CeNiSi (space group P6₃/mmc) was studied in DFT-r2SCAN, where its formation enthalpy equals -0.75 eV/atom.